DFT results

1. Ba2HfTiO6 (P4/mmm): HSE06 optical birefringence at a wavelength of 193 nm based on the HSE06 electronic structure 0.264, HSE06 refractive index at 193 nm 2.03